Computed values

monoclinic Ba₂GaSbO (P2₁/m)
functional: r2SCAN+rVV10 shifted to the HSE06 gap
computed absorption edge offset above Eg: 0.20 eV
optical absorption edge at 10 μm⁻¹ (direct transitions only): 1.70 eV
direct absorption coefficient at 589 nm: 27 per μm
limiting efficiency of a 0.5-micrometre-thick solar cell based on the direct absorption spectrum: 13.0 %

orthorhombic ordered In₀.₆Ga₀.₄P₀.₆As₀.₄ (Imm2), -1% equibiaxial strain in (001)
functional: HSE
mean atomic volume: 24.3 Å³/atom

tetragonal CeYCu₂O₂Te₂ (P4mm)
functional: r2SCAN shifted to the HSE06 gap
computed absorption edge offset above Eg: 0.65 eV
optical absorption edge at 10 μm⁻¹ (direct transitions only): 3.89 eV
direct absorption coefficient at 589 nm: 0.00 per μm
limiting efficiency of a 0.5-micrometre-thick solar cell based on the direct absorption spectrum: 6.7 %

tetragonal TiTaMnRu (P4mm)
functional: r²SCAN
computed band gap with SOC: 0.00 eV

CaSnO2S (P4mm), (110) surface, ending in half a plane of O over CaSnS, from the bulk band edges
functional: HSE
surface electron affinity (EA): 5.90 eV

orthorhombic MgSi₂B₁₂ (Pnma), point defect V_B, Wyckoff position 4c at (0.35, 0.25, 0.35)
functional: r2SCAN with HSE06 band edges
luminescence band width at 300 K for capture of a hole by the defect with charge -1: 0.33 eV

α-Ca, (110) surface, outermost layer Ca, subsurface Ca
functional: r²SCAN
mean in-plane tensile surface stress: 0.3 N/m

tetragonal Co₂PdSn₂ (I4/mmm)
functional: r²SCAN
formation energy per atom: 0.10 eV atom⁻¹

tetragonal Li₂PbGeS₄ (I-42m), using the r²SCAN-relaxed structure
functional: r2SCANh
computed Eg: 3.16 eV
observed: band gap = 2.41 eV (tetragonal)

triclinic C₂₄H₂₂FeN₄O₂ (P-1)
functional: HSE
computed Eg: 4.39 eV

tetragonal NbRhPtPd (I-4m2), using the NbRhPtCu cell parameters
functional: GGA-PBEsol
density of states N(E) averaged over approximately EF ± 0.2 eV: 0.644 states/eV per atom
mean magnitude of the group velocity on the Fermi surface: 3.742 10⁵ m/s
ħω_p (directional average): 4.584 eV
bare in-plane plasma frequency ωp,ab: 4.330 eV
unscreened plasma frequency along c: 5.054 eV
directionally averaged resistivity–mean free path product: 11.91 10⁻¹⁶ Ω m²

cubic TaCoGe (P-43m)
functional: HLE17
density of states N(E) averaged over approximately EF ± 0.4 eV: 0.777 states/eV per atom

orthorhombic PtFe₂Ni₅ (Cmmm)
functional: r²SCAN
density of states N(E) averaged over approximately EF ± 0.2 eV: 0.817 states/eV per atom
spin polarization P close to the Fermi level: -66.50 %
maximum local spin moment: 3.329 Bohr magnetons

CsCl-type PdIn
functional: r2SCAN+rVV10
plasma energy along the a direction: 8.07 eV
b-axis plasma frequency: 8.07 eV
plasma frequency along the c axis: 8.07 eV
max. eigenvalue of the ωp tensor: 8.07 eV

monoclinic Ca₂ZnPN (P2₁/m)
functional: r²SCAN
single-crystal elastic constant C46: 7.0 GPa

HfZrO4 (Pc), vacancy of Hf next to interstitial H, an ordered alloy
functional: r²SCAN
metastable trap level Et − Ev (1-/2-): 0.94 eV
metastable trap level Et − Ev (2-/3-): 0.64 eV

R-3m B6O(0001) on P63/mmc MoS2(0001)
functional: r2SCAN+rVV10 with HSE06 band edges
barrier height for holes going from the film to the substrate: -2.20 eV
barrier height for electrons going from the substrate to the film: -0.84 eV

GaP(100) [F-43m]/PdSe(001) [P4₂/mbc]
functional: r2SCAN+rVV10
ideal work of separation: 1.70 J/m²
minimum atom–atom distance between film and substrate: 2.24 angstrom
interface dipole barrier: -0.595 eV

hexagonal YSi₂ (P6/mmm), +1.6% [0001] uniaxial strain, lateral dimensions fixed
functional: r²SCAN
computed Eg: 0.00 eV
observed: unstrained YSi2 (phase not stated): band gap = 0 eV (metallic, no gap)

Bi7Ta3O18 (C2/m), Bi vacancy, site 8j at 0.15 0.25 0.34, in the growth that favours it most
functional: r2SCAN with HSE06 band edges
formation energy for EF in the middle of the band gap: 0.02 eV

trigonal SrPtRuO₆ (P312), evaluated at temperature T = 300 K
functional: r²SCAN
median group velocity of heat-carrying phonons along the direction of highest thermal conductivity: 2.0 km/s
median lifetime of heat-carrying phonons along the direction of highest thermal conductivity: 9.3 ps

monoclinic K₂Sb₂(SO₄)F₆ (P2₁/c)
functional: r²SCAN
distance to the convex hull: 0.0 meV atom⁻¹
energy of cohesion: 4.07 eV atom⁻¹
density ρ: 3.62 g/cm3
DFT+SOC formation energy: -2.301 eV atom⁻¹
observed: density = 3.56 g/cm³ (monoclinic, measured density)

hexagonal MnPdGe (P-62m), neutral point defect V_Ge, lattice site 1a (0 0 0), μ_Ge at the Ge-rich limit
functional: r²SCAN
formation energy before relaxation: 1.18 eV
net magnetic moment change Δμ: 1.5 Bohr magnetons

orthorhombic Ba₃SrBi₂S (Immm)
functional: r2SCAN+rVV10
absolute value of eQV_zz/h at the bismuth nucleus: 270 MHz
highest nuclear quadrupole resonance frequency of bismuth: 42.7 MHz
Vzz at the S nucleus: 4.11 ×10²¹ V/m²
electric field gradient asymmetry η at the sulfur nucleus: 0.84
absolute value of eQV_zz/h at the sulfur nucleus: 6.90 MHz
highest nuclear quadrupole resonance frequency of sulfur: 3.83 MHz